Computed values

Formula, Space group, Functional, Net moment [μB per atom]
Cs2KAlP2, Ibam, r2SCAN+rVV10, 0.00